| crystal | space group | system | functional | remark | result | measured |
|---|---|---|---|---|---|---|
| triclinic SrWN3 | P1 | electron carriers | r2SCAN + spin-orbit coupling | The undoped crystal's own electrons and holes change the coefficient by 10 μV/K or more up to 10¹⁸ per cm³ at 900 K, and the second set's often at heavier doping and lower temperature too. Those values hang on the gap, and on giving electrons and holes the same relaxation time. r2SCAN usually makes a gap too narrow. HSE06 gives these bands a gap of 1.92 eV | (S²σ/τ)_max at T = 300 K 12 ×10¹⁰ W/(m K² s); (S²σ/τ)_max at T = 600 K 24 ×10¹⁰ W/(m K² s); (S²σ/τ)_max at T = 900 K 34 ×10¹⁰ W/(m K² s) | - |
| tetragonal KTiCd5 | P4/nmm | - | r²SCAN | - | ΔEf -0.01 eV atom⁻¹ | - |
| hexagonal BaPd3Al2 | P6/mmm | - | r²SCAN | - | Pd quadrupolar coupling magnitude 106 MHz; highest pure quadrupole resonance frequency of palladium 29.5 MHz; Al-site Vzz -2.24 ×10²¹ V/m²; quadrupole asymmetry parameter for aluminum 0.00; Al quadrupolar coupling magnitude 7.94 MHz; highest pure quadrupole resonance frequency of aluminum 2.38 MHz | - |
| tetragonal MgTiPd2Cu2Al2 | P-4m2 | - | r²SCAN | - | average volume per atom 14.4 Å3/atom | - |
| Sr2Ti2O5 | Pbam | - | r2SCAN+U | - | average volume per atom 13.2 Å3/atom | - |
| orthorhombic CsYZnTe2Se | Cmcm | - | r2SCAN+rVV10 | - | energy above hull (E_hull) 4 meV per atom; cohesive energy Ec 3.85 eV atom⁻¹; ρ 5.23 g/cm3; ΔHf (incl. SOC) -1.421 eV atom⁻¹ | - |
| AlN | - | complex of silicon substituting for aluminum and a vacant aluminum site | HSE | - | trap level Et − Ev (2+/+) 0.24 eV; trap depth Ec − Et (2+/+) 5.36 eV; trap level Et − Ev (+/0) 1.34 eV; trap depth Ec − Et (+/0) 4.26 eV; trap level Et − Ev (0/-) 2.04 eV; trap depth Ec − Et (0/-) 3.56 eV | - |
| TiFe3Si2 | P-3m1 | - | r²SCAN | - | ρ 6.91 g/cm3; ΔE vs. competing phases 5 meV per atom; cohesive energy Ec 5.12 eV atom⁻¹ | - |
| trigonal Ba3CoSb2O9 | P-3m1 | - | r2SCAN+U | - | bulk elastic modulus 140 GPa | - |
| orthorhombic Ca7Pt2Ag2 | Imm2 | - | r²SCAN | - | unscreened Drude plasma frequency ħω_p 3.16 eV; smallest principal Drude plasma energy ħω_p 3.09 eV; first (lowest) plasmon energy 9.53 eV; Q_LSP (−ε′/ε″) at 633 nm 1.3; solar absorptance of an opaque sample 36 %; daylight transmission at 10 nm thickness 52 % | - |
| Y9In3N2 | P-3m1 | - | r²SCAN | - | phonon free energy at 50 K 28 meV per atom; phonon free energy at 100 K 23 meV per atom; phonon free energy at 200 K 1 meV per atom; phonon free energy at 298 K -32 meV per atom; phonon free energy at 600 K -176 meV per atom; phonon free energy at 1000 K -426 meV per atom | - |
| hexagonal La3AuIn3Ge2 | P-62m | - | r²SCAN | - | lanthanum 5d density of states at the Fermi energy per eV per lanthanum atom 0.79; lanthanum 4f density of states at the Fermi energy per eV per lanthanum atom 0.097; gold 5d density of states at the Fermi energy per eV per gold atom 0.22; indium 5s density of states at the Fermi energy per eV per indium atom 0.10; indium 5p density of states at the Fermi energy per eV per indium atom 0.33; germanium 4s density of states at the Fermi energy per eV per germanium atom 0.041 | - |
| rhombohedral KNbO3 | R3m | +1.5% uniaxial strain along [1-100] | r²SCAN | - | minimum optical phonon frequency ω_min at the Γ point (imaginary modes negative) 171.9 cm-1; average lattice thermal conductivity at 300 K 8.491 W m⁻¹ K⁻¹; in-plane (⊥ c) lattice thermal conductivity at 300 K 8.746 W m⁻¹ K⁻¹; κph ∥ c at 300 K 7.980 W m⁻¹ K⁻¹; mean phonon thermal conductivity κph at 300 K, excluding phonon-isotope scattering 8.539 W m⁻¹ K⁻¹ | unstrained KNbO3 (orthorhombic, Amm2): thermal conductivity = 4 W/(m K) |
| tetragonal TaNb2Mn | P4/mmm | - | r²SCAN | - | color coordinate L* 81; a* coordinate in CIELAB color space 0.00; yellowness (b*) 3; C*ab 3 | - |
| hexagonal CsIrTe2 | P6_3/mmc | - | SCAN | doubtful: it includes the strain energy of another functional's geometry | ΔEf -0.64 eV atom⁻¹ | - |
| Ca4Ag3F12 | Im-3 | - | r²SCAN | - | silver 4d density of states at the Fermi energy per eV per silver atom 3.42; calcium 3d density of states at the Fermi energy per eV per calcium atom 0.036; fluorine 2p density of states at the Fermi energy per eV per fluorine atom 0.37 | - |
| tetragonal K2CdO2 | I4/mmm | - | DFT-LDA | - | theoretical lowest direct bandgap 1.873 eV | - |
| Be2CuScTe4 | Ama2 | - | GGA-PBEsol | - | ΔEf -0.41 eV atom⁻¹ | - |
| m-Li2ZrO3 | - | - | r²SCAN | - | average volume per atom 10.1 Å3/atom | - |
| orthorhombic MnFePtNi | Imm2 | - | PBEsol+SOC | - | net spin moment 0.00 Bohr magnetons per atom | - |
| hexagonal GdV6Sn6 | P6/mmm | - | r²SCAN | - | ΔEf -0.28 eV atom⁻¹ | - |
| tetragonal Ca6AgAl | I4/mmm | - | r²SCAN | - | average Bader volume of Ca 29.1 Å³; average Bader volume of Ag 45.8 Å³; average Bader volume of Al 52.5 Å³ | - |
| Ruddlesden-Popper Sr2SnO4 | I4/mmm | tin on the strontium site | HSE | further charges may be stable | trap level Et − Ev (2+/0) 2.26 eV; trap depth Ec − Et (2+/0) 2.24 eV | - |
| triclinic GaPOS3 | P1 | - | r²SCAN | - | max. thickness-shear k² 1.9 %; highest e31,f under substrate clamping 0.26 C m⁻²; (e31,f²/ε)_max 0.89 GPa | - |